Calculations on Pt2NiGe (Fmmm) with HSE06 with spin–orbit coupling yield a thermoelectric power of the undoped crystal at 300 K with density-of-states scattering of 1 uV/K, a thermoelectric power of the undoped crystal at 600 K with density-of-states scattering of -11 uV/K and a thermoelectric power of the undoped crystal at 900 K with density-of-states scattering of -25 uV/K.

Calculations on Y10RuAl3 (P63/mmc) with DFT (r2SCAN) yield an absorption cross section per unit volume of a small sphere in water from 400 to 700 nm of 17 μm²/μm³ and an absorption cross section per unit volume of a small sphere in water from 700 to 1350 nm of 5.6 μm²/μm³.

With DD-r2SCANH with spin-orbit coupling, we obtain for Cu$_{2}$ZnSiSeS$_{3}$ (P1) a computed energy gap of 2.86 eV.

With r2SCAN+rVV10, we obtain for trigonal BaMg$_{2}$Bi$_{2}$ (0001) on trigonal HfS$_{2}$ (0001) a work of separation (WoS) of 0.479 J m⁻², a minimum distance across the interface d$_{min}$ of 2.65 angstrom and an interface dipole potential step ΔV of -1.14 eV.

Calculations on amorphous Si43Y30Al27 oxynitride with 40% N with hybrid DFT (HSE06) (remark: a learned potential made the glass) yield a computed E$_{g}$ including tail states of 4.143 eV.

With r2SCAN shifted to the HSE06 gap with spin–orbit coupling, we obtain for Bi(SO$_{4}$)F (Pnma) a refractive index n (λ → ∞) of 1.84, a high-frequency relative permittivity of 3.38, a refractive index at a wavelength of 589 nm of 1.88, a double refraction at long wavelengths of 0.016, a birefringence at a wavelength of 589 nm of 0.022 and an Abbe number of 27.

Calculations on a neutral vacant Se site (VSe) (next to 2 Hf and 1 Sn) in a sheet of HfSn$_{2}$S$_{2}$Se$_{4}$ (27-atom supercell) with SCAN+rVV10 yield a computed maximum bandgap in the neighbourhood of the Fermi energy of 0.717 eV and a computed HOMO-LUMO gap of 0.717 eV.

Calculations on CuZn$_{2}$AlTe$_{4}$ (Fmm2) with hybrid DFT (HSE06) yield a lattice parameter a of 8.648 angstrom, a unit-cell edge length b of 8.652 angstrom, a unit cell dimension c of 12.16 angstrom, a density of 5.343 g/cc and an avg. NN distance r$_{NN}$ of 2.628 angstrom.

Calculations on SrRuP (P4/nmm) with DFT (LDA) (remark: doubtful: it includes the strain energy of another functional's geometry) yield a formation energy per atom of -0.87 eV per atom.

With r2SCAN+rVV10 with HSE06 band edges, we obtain for an orthorhombic TlI (111)/rock-salt CdO (100) stack an E$_{v}$(TlI) - E$_{v}$(CdO) of 0.630 eV and an E$_{c}$(TlI) - E$_{c}$(CdO) of 2.00 eV.

With r2SCAN+rVV10, we obtain for Rb3Ca2USe6 (C2/m) an energy above the convex hull of 0.0 meV/atom, a cohesive energy per atom of 4.22 eV per atom, a density of 4.72 g/cc and a DFT+SOC formation energy of -1.804 eV per atom.

Calculations on a H interstitial defect (H$_\text{i}$) in LiHo$_{3}$Ge$_{2}$O$_{8}$F$_{2}$ (C2/c) with hybrid DFT (HSE06) (remark: 4f levels left out) yield a (+1/-1) level relative to the valence band maximum of 4.25 eV and a (+1/-1) level's depth below the conduction band minimum of 1.93 eV.

Calculations on Sc$_{2}$Fe$_{2}$Al (Immm) with DFT (PBEsol) yield a longitudinal sound speed in the polycrystalline material of 6.031 km s⁻¹, a transverse wave speed c$_{T}$ in a polycrystalline solid of 3.046 km s⁻¹ and a Debye temperature derived from elastic moduli of 406.9 K.

Calculations on Sr3CoON2 (No. 123) (at 600 K) with DFT (r2SCAN) yield a median mean free path of heat carriers of 11 nm, a median v$_{g}$ (heat carriers) of 2.8 km s⁻¹ and a median lifetime of heat-carrying phonons of 3.5 ps.

Calculations on Mg3Au2In (Pmc21) with DFT (r2SCAN) yield an energy width ΔE of the hyperbolic window of 0.00 eV and a mean ε2 over 800–2500 nm (interband only, no Drude term) of 61.

With DFT (r2SCAN), we obtain for La$_{2}$Au$_{4}$Ge$_{3}$Bi (P-4m2) a real permittivity ε′ at 633 nm of -1.8 and an imaginary dielectric function ε$_{2}$(633 nm) of 23.

With r2SCAN with spin–orbit coupling, we obtain for MnCo4Ge6 (I-42m) an orbital moment μ$_{L}$ of Co for spins parallel to the c axis of 0.008 μ_B and an orbital moment μ$_{L}$ of Co for spins parallel to the a axis of 0.006 μ_B.

Calculations on Ca$_{2}$AgGe (P4/mmm) with DFT (r2SCAN) yield a germanium electric field gradient (V$_{zz}$) of 10.7 ×10²¹ V/m², an asymmetry parameter of the electric field gradient at Ge of 0.00, a magnitude of the Ge quadrupole coupling constant of 50.9 MHz and a maximum germanium nuclear quadrupole resonance (NQR) frequency of 8.48 MHz.

Calculations on the Zr-vacancy pair (ZrSc–VO) in cubic Sc$_{2}$O$_{3}$ (Ia-3) with DFT (r2SCAN) yield an E$_{rel}$ (lowest found at r = 3.68 Å, q = +3, zero at the nearest pair) of -0.43 eV, an E$_{rel}$ (lowest found at r = 3.9 Å, q = +3, zero at the nearest pair) of -0.45 eV, an E$_{rel}$ (lowest found at r = 4.16 Å, q = +3, zero at the nearest pair) of -0.49 eV, an E$_{rel}$ (lowest found at r = 4.17 Å, q = +3, zero at the nearest pair) of -0.49 eV, an E$_{rel}$ (lowest found at r = 4.18 Å, q = +3, zero at the nearest pair) of -0.44 eV and an E$_{rel}$ (lowest found at r = 4.2 Å, q = +3, zero at the nearest pair) of -0.42 eV.

With DFT (r2SCAN), we obtain for N interstitial migration in Al$_{2}$O$_{3}$ (corundum, q = +3) (remark: r2SCAN's barrier changed by +0.36 eV from the smaller supercell to the larger, so it may not be converged in the cell's size; this method missed its lab check) a migration barrier in all three dimensions of 3.13 eV.

Calculations on FrNiI$_{3}$ (P6$_{3}$/mmc) with r2SCAN+U+rVV10 yield an in-plane (ab) hole effective mass of 1.2 m_0 and a m*$_{h}$,∥c of 1.6 m_0.

With hybrid DFT (HSE06), we obtain for C substituting for Sb (CSb) in Ca$_{3}$SbBO$_{3}$ (P6$_{3}$/mmc) a (+2/+1) level relative to the valence band maximum of 0.09 eV, a (+2/+1) level's depth below the conduction band minimum of 2.80 eV, a (+1/0) level relative to the valence band maximum of 0.90 eV, a (+1/0) level's depth below the conduction band minimum of 2.00 eV, a (0/-1) level relative to the valence band maximum of 1.43 eV and a (0/-1) level's depth below the conduction band minimum of 1.47 eV.

Calculations on VMn$_{2}$Co (P4/mmm) with DFT (r2SCAN) yield a formation energy per atom of -0.17 eV per atom.

With r2SCANh, we obtain for CuInTe$_{2}$ (I-42d) a θ$_{Debye}$ of 207 K. As measured, CuInTe2 (I-42d) has a Debye temperature of 195 K (chalcopyrite).

With r2SCAN+rVV10 with HSE06 band edges, we obtain for monolayer Mo$_{x}$W$_{1-x}$Te$_{2}$ (x = 0.75) stacked on monolayer HfS$_{2}$ (remark: unreliable, as it has next to no gap) an E$_{c}$(Mo$_{0.75}$W$_{0.25}$Te$_{2}$) - E$_{c}$(HfS$_{2}$) of 1.085 eV.

Calculations on anti-K2NiF4-type Ca$_{4}$Sb$_{2}$O with r2SCAN+rVV10 yield a mean net atomic charge of Ca from Bader analysis of 1.42 e, a mean net atomic charge of Sb from Bader analysis of -2.07 e and a mean net atomic charge of O from Bader analysis of -1.55 e.

With r2SCAN with spin–orbit coupling, we obtain for CsIn$_{5}$Br$_{6}$ (C2/m) a spin splitting of the valence band of 0.00 meV, a linear spin-splitting coefficient for holes of 0.00 eV Å, an energy separation of the spin-split conduction bands of 0.00 meV and a spin-splitting coefficient α for conduction electrons of 0.00 eV Å.

With DFT (r2SCAN), we obtain for Ba$_{3}$Mg$_{8}$Zn$_{3}$ (Immm) (remark: metallic, and in good metals electrons carry most of the heat) a Pugh's ratio B/G of 1.91, a speed of sound (longitudinal) of 3.69 km s⁻¹, a shear wave velocity of 2.05 km s⁻¹, a mean sound speed of 2.28 km s⁻¹, a θ$_{Debye}$ of 221 K and a glass limit of κ$_{lat}$ of 0.46 W/m·K.

Calculations on Li2Ba2AgAsTe2 (P3m1) with DFT (r2SCAN) yield a high-frequency dielectric constant ε$_{∞}$ (r2SCAN) of 7.77.

With DFT (r2SCAN), we obtain for Li3Ca2NpS6 (C2/m) an average electron effective mass of 4.30 m_0.

Calculations on ZnIn$_{2}$Te$_{4}$ (I-4) with r2SCAN+rVV10 yield a low-frequency dielectric constant of 11.6.

Calculations on TaTiIr$_{10}$ (Pmmm) (SL with (m, n) = (1, 1)) with vdW-DF (remark: doubtful: it includes the strain energy of another functional's geometry) yield a formation energy per atom of -0.41 eV per atom.